Calculated properties

Cd₂ZnSe₃ (I4̄m2, #119); Stillinger-Weber (force field); conventional cell volume (12 atoms): 311.2 Å³